PBEsol+DMFT run on Hf3FeCo2 (P-3m1), +6.75% shear strain between [11-20] and [1-100] finished: γ_el = 23.622 mJ/(mol K²)
PBEsol+DMFT run on Ca2Rh3Sb (R-3m) finished: γ_el = 8.874 mJ/(mol K²)
PBEsol+DMFT run on GeNbSi2C3Sn (Cm, monoclinic), at the lattice parameters of GePbSi2C3Sn finished: γ_el = 11.360 mJ/(mol K²)
PBEsol+DMFT run on W2Mo2Co (P1, triclinic) finished: γ_el = 29.415 mJ/(mol K²)
PBEsol+DMFT run on Na2CuSnCl6 (R3, rhombohedral), P = 0.5 GPa finished: γ_el = 7.44 mJ/(mol K²)
PBEsol+DMFT run on 1T-PdSe2 finished: γ_el = 3.096 mJ/(mol K²)
PBEsol+DMFT run on CrW5Os2S8 (P1, triclinic) finished: γ_el = 16.77 mJ/(mol K²)
PBEsol+DMFT run on Hf2ZrTiN2 (Pm), 1 + 1 superlattice finished: γ_el = 13.110 mJ/(mol K²)
PBEsol+DMFT run on (11-20) V2S3 surface (R-3c, rhombohedral), 5.6 Å thick film finished: γ_el = 19.335 mJ/(mol K²)
PBEsol+DMFT run on CoIr2Ni3GeSi5 (Pmm2) finished: γ_el = 21.86 mJ/(mol K²)
PBEsol+DMFT run on HfTiSe2Te2 (P-3m1, trigonal) finished: γ_el = 6.474 mJ/(mol K²)
PBEsol+DMFT run on (110) Ru2Pt2NiAl5 surface (P4/mmm, tetragonal), 6.4 Å thick film finished: γ_el = 8.66 mJ/(mol K²)
PBEsol+DMFT run on MgTiZnPt (F-43m) finished: γ_el = 6.968 mJ/(mol K²)
PBEsol+DMFT run on NiPd2CuSn4 (C2/m, monoclinic) finished: γ_el = 8.472 mJ/(mol K²)
PBEsol+DMFT run on Sc3PdSn2 (P4/mmm) finished: γ_el = 8.610 mJ/(mol K²)
PBEsol+DMFT run on HfTiGe (P4/nmm), +2% biaxial strain in the (110) plane finished: γ_el = 6.897 mJ/(mol K²)
PBEsol+DMFT run on RuAl2 (Fm-3m, cubic) finished: γ_el = 3.279 mJ/(mol K²)
PBEsol+DMFT run on NbB2 (P6/mmm), on the lattice of WB2 finished: γ_el = 2.568 mJ/(mol K²); vs experiment: unstrained NbB2 (P6/mmm): Sommerfeld coefficient 2.361 mJ/(mol K²)
PBEsol+DMFT run on Ti2Al2C3 (C2/m, monoclinic) finished: γ_el = 6.489 mJ/(mol K²)
PBEsol+DMFT run on Ta6FeSb2 (P-62m, hexagonal) finished: γ_el = 13.212 mJ/(mol K²)
PBEsol+DMFT run on Sc2MoAl2Ga (C2/m), +5.4% shear strain between [010] and [100] finished: γ_el = 12.462 mJ/(mol K²)
PBEsol+DMFT run on Cr3S4 (R-3), at 2 GPa finished: γ_el = 14.385 mJ/(mol K²)
PBEsol+DMFT run on TaW5Mo4 (P4/mmm, tetragonal), (001) biaxial strain, ε = -1.5% finished: γ_el = 12.51 mJ/(mol K²)
PBEsol+DMFT run on MoV2N (P4/nmm, tetragonal) finished: γ_el = 7.572 mJ/(mol K²)
PBEsol+DMFT run on Hf2Nb2SeS3Te4 (P1, triclinic) finished: γ_el = 16.78 mJ/(mol K²)
PBEsol+DMFT run on YPd2As2 (P-3m1), on the lattice of YCu2As2 finished: γ_el = 6.610 mJ/(mol K²)
PBEsol+DMFT run on A15 Ti3Hg (Pm-3n, cubic) finished: γ_el = 12.716 mJ/(mol K²)
PBEsol+DMFT run on C15 LaCo2 finished: γ_el = 19.872 mJ/(mol K²)
PBEsol+DMFT run on ScBi3Ru2O9 (C2/m), at 20 GPa finished: γ_el = 38.91 mJ/(mol K²)
PBEsol+DMFT run on WNbRuCu (P2/m, monoclinic) finished: γ_el = 6.964 mJ/(mol K²)
PBEsol+DMFT run on Ta6Nb (R-3, rhombohedral) finished: γ_el = 23.352 mJ/(mol K²)
PBEsol+DMFT run on NbAu4 (I4/m, tetragonal) finished: γ_el = 15.115 mJ/(mol K²)